Simulation summary

Compound, Symmetry, Theory, Result
K3GdBr6, C2, r2SCAN+rVV10, hole mass (at 10° from the normal to the ab plane) 2.8 m_e; hole mass (at 10° from a) 9.0 m_e; hole mass (along b) 13 m_e
Ra3MnO5, I4/mcm, r2SCAN+U, hole mass (in the ab plane) 4.6 m_e; hole mass (along c) 1.3 m_e